## beta-MoSi₂, substitutional Gd impurity at the Mo site, 1/9 substitution
optPBE-vdW results
substitution energy: 1.9 eV

## Al₄Sr (I4/mmm, tetragonal), strontium 3d5/2 core state
DFT-HSE06 results
binding energy from the Fermi level: 132.35 eV

## AlCr₅Se₈ (F4̄3m, cubic), 600 K
DFT-r2SCAN results
frequency below which heat is carried (50%): 41 cm-1
frequency below which heat is carried (90%): 99 cm-1

## LiO₃Os (R3̄c, rhombohedral)
r2SCAN shifted to the HSE06 gap results
refractive index at long wavelengths: 3.40
electronic permittivity: 11.5
refractive index at 589 nm: 5.99
birefringence at long wavelengths: 0.163
birefringence at 589 nm: 0.748
onset of direct absorption at 1 per μm: 2.00 eV

## CoNi₆Rh₂ (C2/m, monoclinic)
r2SCAN+SOC results
orbital moments (spins along b, Co): 0.072 μB

## NbSnY (P4/nmm, tetragonal)
DFT-PBEsol results
remark: without LO-TO splitting
top optical phonon: 209 cm-1

## BaCaAu2P2 (P-3m1)
DFT-HSE06 results
calculated band gap: 0.0 eV

## InPtY₄ (F4̄3m, cubic)
DFT-r2SCAN results
density: 6.77 g/cm³
energy above competing phases: 1 meV/atom
cohesive energy: 4.85 eV/atom
states at Fermi level: 0.88 per eV per atom